Computed values

Formula, Symmetry, Theory, Polycrystalline transverse sound velocity [km/s], ΘD (elastic) [K]
YSbO4, Cmmm, DFT-LDA, 3.682, 524.1
ordered Ba0.5Sr0.25Ca0.25CO3, Pm, MACE-MPA-0+D3(BJ) (machine-learned potential), 2.553, 351.1